| crystal | symmetry | case | theory | remark | result |
|---|---|---|---|---|---|
| TiAl3-type Pd3In | #139 | Cu substituting for In, 1 out of 8 | HSE06 | doubtful | substitution energy 2.22 eV |
| ZrS2 | R-3m | - | HSE06 with spin–orbit coupling | - | undoped conductivity over relaxation time (a, 900 K) 0.00076 ×10¹⁸ per Ω m s; undoped conductivity over relaxation time (c, 900 K) 0.00068 ×10¹⁸ per Ω m s |
| KFeCrF6 | C2/c | - | r2SCAN+U | - | volume 15.6 Å³/atom |
| hexagonal RbBrCl2 | #194 | - | HSE06 | - | calculated band gap 3.80 eV |
| tetragonal CaZnSi2N4 | #82 | - | r2SCAN | doubtful | hole mass (harmonic mean over directions) 3.006 m_e |
| rhombohedral Sr3Bi2 | #167 | - | DD-r2SCANH | - | calculated smallest direct gap 1.488 eV |
| amorphous Hf35Zr24Lu22Al19 oxide | - | - | r2SCAN | a learned potential made the glass | static dielectric constant 17.602 |
| monoclinic Rb3Np2VS6 | #12 | - | r2SCAN+rVV10 | - | magnetisation 0.37 T |
| orthorhombic Sc5MgRu6 | #71 | - | r2SCAN | - | resistivity times mean free path along worst axis 10.9 ×10⁻¹⁶ Ω m² |
| rhombohedral BaSrVWO6 | #148 | (01-12) facet | r2SCAN | - | surface energy 0.93 J/m2 |
| triclinic C17H13ClN4O | #2 | - | r2SCAN+rVV10 | - | mean Bader charge (C) 0.19 e; mean Bader charge (H) 0.20 e; mean Bader charge (O) -1.25 e; mean Bader charge (N) -1.07 e; mean Bader charge (Cl) -0.26 e |
| rhombohedral MnGe2Se4 | #166 | evaluated at temperature T = 300 K | r2SCAN+rVV10 | - | cubic forces at classical thermal displacements percent of harmonic 21; four phonon percent of heat carrying phonons scattering 11; tunnelling percent of conductivity 3 |
| R32 Ni3Se2(10-11) on Pnma YF3(010) | - | - | r2SCAN+rVV10 | this method failed a lab check: work of separation | work of separation 0.39 J/m² |
| LiEu2(CN2)Br3 | Fd-3m | - | r2SCAN | - | vibrational free energy (50 K) 53 meV/atom; vibrational free energy (100 K) 48 meV/atom; vibrational free energy (200 K) 26 meV/atom; vibrational free energy (298 K) -6 meV/atom; vibrational free energy (600 K) -142 meV/atom; vibrational free energy (1000 K) -378 meV/atom |
| orthorhombic YbPdGa | #62 | - | r2SCAN | - | volume 19.4 Å³/atom |
| K2PbSe2O8 | R-3m | - | PBEsol | - | volume 15.2 Å³/atom |